* tetragonal Sr2Ir4GaSn3 [P-4m2, tetragonal]: r2SCAN meta-GGA density of states at the Fermi energy 0.42 per eV per atom
* La4AgTe3 [P2/c]: r2SCAN+rVV10 density of states at the Fermi energy 0.82 per eV per atom
* tetragonal LaYPt4Ge4 [P4mm, tetragonal]: r2SCAN meta-GGA density of states at the Fermi energy 0.50 per eV per atom
* tetragonal AgGaAl6 [P4/mmm, tetragonal]: r2SCAN meta-GGA density of states at the Fermi energy 0.40 per eV per atom
* CoIr [C2/m]: r2SCAN meta-GGA density of states at the Fermi energy 0.92 per eV per atom
* tetragonal Zr2Al [I4/mcm, tetragonal]: r2SCAN meta-GGA density of states at the Fermi energy 0.94 per eV per atom
* hexagonal BaMn3As3 [P6_3/m, hexagonal]: r2SCAN meta-GGA density of states at the Fermi energy 0.18 per eV per atom
* rhombohedral Sr2La3CuFe4O15 [R-3m, rhombohedral]: r2SCAN+U density of states at the Fermi energy 0.087 per eV per atom